DFT results

With r2SCAN+rVV10, we obtain for CaCu2Si (space group R-3m) (remark: doubtful: it includes the strain energy of another functional's geometry) an energy of formation of -0.32 eV/atom. With r2SCAN, we obtain for tetragonal Al7Cu2Fe (space group #128) an energy of formation of -0.21 eV/atom. With r2SCAN, we obtain for tetragonal Hf2Gd2O5S2 (space group #139) an energy of formation of -3.38 eV/atom. With r2SCAN, we obtain for cubic PdRhScY (space group #216) an energy of formation of -0.89 eV/atom.